1. monoclinic CdSe2Te3Zn4 (Cm, No. 8): HSE06 hybrid DFT smallest interatomic separation 2.476 Å